{"compound": "BaFeO4Y", "space_group": "Pnma", "method": "r²SCAN+U", "phonon entropy Sph(50 K) [J/(mol K)]": 10.5, "phonon entropy Sph(100 K) [J/(mol K)]": 39.9, "phonon entropy Sph(200 K) [J/(mol K)]": 105.0, "phonon entropy Sph(298 K) [J/(mol K)]": 158.2, "phonon entropy Sph(600 K) [J/(mol K)]": 267.4, "phonon entropy Sph(1000 K) [J/(mol K)]": 354.2}
{"compound": "ordered RuI1.5Br1.5", "space_group": "Pm", "method": "r²SCAN+rVV10", "ΔE_hull [meV per atom]": 6, "cohesive energy (E_coh) [eV per atom]": 3.04, "N(EF) [per eV per atom]": 0.18, "Sommerfeld parameter γ from the bare DOS at EF [mJ/(mol K²)]": 1.68, "volumetric mass density [g/cm3]": 5.73, "formation enthalpy with spin-orbit coupling [eV per atom]": -0.265}
{"compound": "FO4PW", "space_group": "C2/c", "method": "r²SCAN+U", "phonon entropy Sph(50 K) [J/(mol K)]": 11.9, "phonon entropy Sph(100 K) [J/(mol K)]": 35.7, "phonon entropy Sph(200 K) [J/(mol K)]": 84.7, "phonon entropy Sph(298 K) [J/(mol K)]": 126.7, "phonon entropy Sph(600 K) [J/(mol K)]": 221.9, "phonon entropy Sph(1000 K) [J/(mol K)]": 303.8}
{"compound": "Ca2O5W", "space_group": "C2", "method": "r2SCAN", "constant-volume heat capacity at 50 K [J/(mol K)]": 24.8, "constant-volume heat capacity at 100 K [J/(mol K)]": 64.8, "constant-volume heat capacity at 200 K [J/(mol K)]": 122.4, "constant-volume heat capacity at 298 K [J/(mol K)]": 152.8, "constant-volume heat capacity at 600 K [J/(mol K)]": 184.0, "constant-volume heat capacity at 1000 K [J/(mol K)]": 193.6}
{"compound": "NiPt3Si4Ta4", "space_group": "P-43m", "method": "PBEsol+DMFT", "γ [mJ/(mol K²)]": 23.03}
{"compound": "Gd2O11Ti4", "space_group": "C2/c", "method": "r2SCAN", "constant-volume heat capacity at 50 K [J/(mol K)]": 44, "constant-volume heat capacity at 100 K [J/(mol K)]": 124, "constant-volume heat capacity at 200 K [J/(mol K)]": 248, "constant-volume heat capacity at 298 K [J/(mol K)]": 318, "constant-volume heat capacity at 600 K [J/(mol K)]": 391, "constant-volume heat capacity at 1000 K [J/(mol K)]": 411}
{"compound": "Al2PdZr2", "space_group": "P4/mbm", "method": "r2SCAN", "ΔE_hull [meV per atom]": 43, "cohesive energy (E_coh) [eV per atom]": 5.20, "N(EF) [per eV per atom]": 0.33, "Sommerfeld parameter γ from the bare DOS at EF [mJ/(mol K²)]": 3.90, "volumetric mass density [g/cm3]": 6.17}
{"compound": "W–Ni–Si metallic glass (58 at.% W, 28 at.% Ni and 14 at.% Si)", "method": "r2SCAN", "remark": "a learned potential made the glass", "N(EF) [per eV per atom]": 0.64, "bare electronic specific heat coefficient [×10⁻⁴ k_B/K per atom]": 1.8}
{"compound": "Hf3SnTi3", "space_group": "P63/m", "method": "r2SCAN", "ΔE_hull [meV per atom]": 75, "cohesive energy (E_coh) [eV per atom]": 5.32, "N(EF) [per eV per atom]": 0.79, "Sommerfeld parameter γ from the bare DOS at EF [mJ/(mol K²)]": 13.09, "volumetric mass density [g/cm3]": 9.48, "formation enthalpy with spin-orbit coupling [eV per atom]": -0.123}
{"compound": "CuGe3Ir4Y2", "space_group": "P-4m2", "method": "r2SCAN", "ΔE_hull [meV per atom]": 49, "cohesive energy (E_coh) [eV per atom]": 5.98, "N(EF) [per eV per atom]": 0.51, "Sommerfeld parameter γ from the bare DOS at EF [mJ/(mol K²)]": 12.1, "volumetric mass density [g/cm3]": 11.69, "formation enthalpy with spin-orbit coupling [eV per atom]": -0.736}
{"compound": "a-Sn-Zn-O (cation ratio Sn:Zn = 53:47)", "method": "r²SCAN+rVV10", "remark": "a learned potential made the glass", "vibrational contribution to the entropy at 300 K [k_B per atom]": 2.57, "zero-point energy [meV per atom]": 64.3}
{"compound": "ScTi2AlN", "space_group": "P4/mmm", "method": "r2SCAN", "ΔE_hull [meV per atom]": 72, "cohesive energy (E_coh) [eV per atom]": 5.41, "N(EF) [per eV per atom]": 0.77, "Sommerfeld parameter γ from the bare DOS at EF [mJ/(mol K²)]": 9.05, "volumetric mass density [g/cm3]": 4.06}
{"compound": "MnSi2VY(100) surface", "space_group": "I-4m2", "system": "3.8 Å film", "method": "PBEsol+DMFT", "γ [mJ/(mol K²)]": 35.020}
{"compound": "MgRh2W(110) surface", "space_group": "P4/mmm", "system": "4.0 Å film", "method": "PBEsol+DMFT", "γ [mJ/(mol K²)]": 7.372}
{"compound": "Ni3Sc2Sn2", "space_group": "R3m", "method": "r2SCAN", "ΔE_hull [meV per atom]": 1, "cohesive energy (E_coh) [eV per atom]": 4.68, "N(EF) [per eV per atom]": 0.60, "Sommerfeld parameter γ from the bare DOS at EF [mJ/(mol K²)]": 9.87, "volumetric mass density [g/cm3]": 7.14, "formation enthalpy with spin-orbit coupling [eV per atom]": -0.605}
{"compound": "Ni5Ge", "space_group": "C2/m", "system": "-1% biaxial strain in the (100) plane", "method": "PBEsol+DMFT", "γ [mJ/(mol K²)]": 32.262}
{"compound": "AgIn2Sr2", "space_group": "C2/m", "method": "r2SCAN", "ΔE_hull [meV per atom]": 36, "cohesive energy (E_coh) [eV per atom]": 2.72, "N(EF) [per eV per atom]": 0.55, "Sommerfeld parameter γ from the bare DOS at EF [mJ/(mol K²)]": 6.50, "volumetric mass density [g/cm3]": 5.50}
{"compound": "Sr4MgRh3O12", "space_group": "Im-3m", "method": "r2SCAN", "ΔE_hull [meV per atom]": 37, "cohesive energy (E_coh) [eV per atom]": 4.95, "N(EF) [per eV per atom]": 0.31, "Sommerfeld parameter γ from the bare DOS at EF [mJ/(mol K²)]": 14.8, "volumetric mass density [g/cm3]": 5.96}
{"compound": "CsCl-type CdSm", "space_group": "Pm-3m", "method": "r2SCAN", "N(EF) [per eV per atom]": 0.95, "Sommerfeld parameter γ from the bare DOS at EF [mJ/(mol K²)]": 4.48, "volumetric mass density [g/cm3]": 8.00, "net non-4f magnetic moment [μB per formula unit]": 0.49}
{"compound": "O4Y2Zn", "space_group": "C2/m", "method": "r2SCAN", "phonon entropy Sph(50 K) [J/(mol K)]": 11.2, "phonon entropy Sph(100 K) [J/(mol K)]": 39.9, "phonon entropy Sph(200 K) [J/(mol K)]": 102.2, "phonon entropy Sph(298 K) [J/(mol K)]": 153.3, "phonon entropy Sph(600 K) [J/(mol K)]": 261.8, "phonon entropy Sph(1000 K) [J/(mol K)]": 347.9}
{"compound": "NiO10P2Ti2", "space_group": "P21/c", "method": "r²SCAN+U", "phonon entropy Sph(50 K) [J/(mol K)]": 9, "phonon entropy Sph(100 K) [J/(mol K)]": 45, "phonon entropy Sph(200 K) [J/(mol K)]": 140, "phonon entropy Sph(298 K) [J/(mol K)]": 226, "phonon entropy Sph(600 K) [J/(mol K)]": 429, "phonon entropy Sph(1000 K) [J/(mol K)]": 604}
{"compound": "Ca7Pt2Ag2", "space_group": "Imm2", "method": "r2SCAN", "ΔE_hull [meV per atom]": 45, "cohesive energy (E_coh) [eV per atom]": 3.42, "N(EF) [per eV per atom]": 0.49, "Sommerfeld parameter γ from the bare DOS at EF [mJ/(mol K²)]": 12.8, "volumetric mass density [g/cm3]": 4.78, "formation enthalpy with spin-orbit coupling [eV per atom]": -0.517}
{"compound": "Sc4PdZn", "space_group": "P4/mmm", "method": "r2SCAN", "ΔE_hull [meV per atom]": 54, "cohesive energy (E_coh) [eV per atom]": 4.04, "N(EF) [per eV per atom]": 0.65, "Sommerfeld parameter γ from the bare DOS at EF [mJ/(mol K²)]": 9.24, "volumetric mass density [g/cm3]": 4.75}
{"compound": "Pu2Sc2CBi2", "space_group": "I4/mmm", "method": "r2SCAN", "ΔE_hull [meV per atom]": 0.0, "cohesive energy (E_coh) [eV per atom]": 4.64, "N(EF) [per eV per atom]": 1.29, "Sommerfeld parameter γ from the bare DOS at EF [mJ/(mol K²)]": 21.21, "volumetric mass density [g/cm3]": 9.73, "formation enthalpy with spin-orbit coupling [eV per atom]": -0.780}
{"compound": "B2CaO6Sc", "space_group": "R-3", "method": "r2SCAN", "ΔE_hull [meV per atom]": 113, "cohesive energy (E_coh) [eV per atom]": 6.46, "N(EF) [per eV per atom]": 0.45, "Sommerfeld parameter γ from the bare DOS at EF [mJ/(mol K²)]": 10.6, "volumetric mass density [g/cm3]": 2.98}
{"compound": "La2PtCuZn4", "space_group": "Amm2", "method": "r2SCAN", "ΔE_hull [meV per atom]": 34, "cohesive energy (E_coh) [eV per atom]": 3.46, "N(EF) [per eV per atom]": 0.41, "Sommerfeld parameter γ from the bare DOS at EF [mJ/(mol K²)]": 7.76, "volumetric mass density [g/cm3]": 8.50, "formation enthalpy with spin-orbit coupling [eV per atom]": -0.537}
{"compound": "Cu2Sr4Zn3", "space_group": "C2/m", "method": "r2SCAN", "ΔE_hull [meV per atom]": 61, "cohesive energy (E_coh) [eV per atom]": 2.26, "N(EF) [per eV per atom]": 0.55, "Sommerfeld parameter γ from the bare DOS at EF [mJ/(mol K²)]": 11.70, "volumetric mass density [g/cm3]": 4.56}
{"compound": "Fe2SeSi", "space_group": "Cmcm", "method": "PBEsol+DMFT", "γ [mJ/(mol K²)]": 44.92}
{"compound": "Sr2Zn3AlSn4", "space_group": "P-4m2", "method": "r2SCAN", "ΔE_hull [meV per atom]": 20, "cohesive energy (E_coh) [eV per atom]": 2.83, "N(EF) [per eV per atom]": 0.18, "Sommerfeld parameter γ from the bare DOS at EF [mJ/(mol K²)]": 4.2, "volumetric mass density [g/cm3]": 5.85, "formation enthalpy with spin-orbit coupling [eV per atom]": -0.371}
{"compound": "Ti4CO2N", "space_group": "P4/mmm", "method": "PBEsol+DMFT", "γ [mJ/(mol K²)]": 12.816}
{"compound": "Ga4Ge3Sr2Zn", "space_group": "P-4m2", "method": "r2SCAN", "ΔE_hull [meV per atom]": 74, "cohesive energy (E_coh) [eV per atom]": 3.17, "N(EF) [per eV per atom]": 0.23, "Sommerfeld parameter γ from the bare DOS at EF [mJ/(mol K²)]": 5.4, "volumetric mass density [g/cm3]": 5.72}
{"compound": "CuIrSc2", "space_group": "Fm-3m", "method": "PBEsol", "min. optical phonon freq. at Γ (imag. as negative) [cm-1]": 106.3, "average linear CTE at 300 K [ppm/K]": 10.57, "average Grüneisen parameter at 300 K": 1.803, "Cp (300 K) [J/(mol K)]": 97.44, "entropy at 298.15 K [J/(mol K)]": 141.76}